Computed values

Q: What does SCAN give for BaSr2Ca3As6 (R32)?
A: The energy of mixing from BaCaAs2 and SrCaAs2 in the P-6m2 structure is 6.912 meV/atom.